Calculated properties

Within CHGNet 0.3.0 (machine-learned potential), orthorhombic SnSiO4 in Cmmm is found to have a volume of the conventional unit cell of 121.8 Å³, a number of formula units Z of 2 and a volume per atom of 10.15 Å³. Within LDA+SOC, rock-salt scandium phosphide is found to have a volume of the conventional unit cell (Z = 4) of 140.6 Å³ and a volume per atom of 17.57 Å³. Within optB88-vdW, tetragonal Au2ZrHf in P4mm is found to have a volume of the conventional unit cell of 79.11 Å³ and a number of atoms in the cell of 4. Within r2SCAN, monoclinic AlScCa3Sb4 in Cc is found to have a volume of the conventional unit cell (144 atoms) of 4231 Å³. Within PET-OMat-S (machine-learned potential), hexagonal niobium diboride is found to have a volume of the conventional unit cell of 28.05 Å³ and a number of atoms in the cell of 3. Within PBEsol, rhombohedral gallium trifluoride (GaF3) in R-3c is found to have a volume of the conventional unit cell (hexagonal axes) of 281.2 Å³, a number of atoms in the cell of 24 and a volume per atom of 11.72 Å³. Within r2SCAN+rVV10, MnSbF5 in P-1 is found to have a volume of the conventional unit cell of 189.0 Å³ and a number of atoms in the cell of 14. orthorhombic NiPdSi2 in Pmn2_1 was studied in LDA, where its volume of the conventional unit cell (8 atoms) equals 104.3 Å³. Within r2SCAN, Pt2FeGa in I4/mmm is found to have a volume of the conventional unit cell (8 atoms) of 114.0 Å³. tugarinovite (molybdenum dioxide) was studied in PBE, where its volume of the conventional unit cell (Z = 4) equals 133.9 Å³. orthorhombic AlFe2Ge in Fmm2 was studied in PBEsol, where its volume of the conventional unit cell equals 729.0 Å³, its number of atoms in the cell equals 64 and its volume per atom equals 11.39 Å³. rhombohedral Mg2Mn3STe4 in R3m was studied in SevenNet-l3i5 (machine-learned potential) (remark: not the ground state), where its volume of the conventional unit cell (hexagonal axes) equals 919.6 Å³ and its number of formula units Z equals 3. orthorhombic SnLa3Na3Ge2 in Pmc2_1 was studied in r2SCAN, where its volume of the conventional unit cell (18 atoms) equals 505.1 Å³ and its volume per atom equals 28.06 Å³. PdPtZn2 in P4/mmm was studied in r2SCAN, where its volume of the conventional unit cell equals 56.12 Å³, its number of formula units Z equals 1 and its volume per atom equals 14.03 Å³. Within r2SCAN, trigonal Sn2InAu4La3 in P3m1 is found to have a volume of the conventional unit cell (10 atoms) of 264.7 Å³. Within r2SCAN, Pb3SnSSe3 in Cm is found to have a volume of the conventional unit cell (Z = 2) of 456.0 Å³.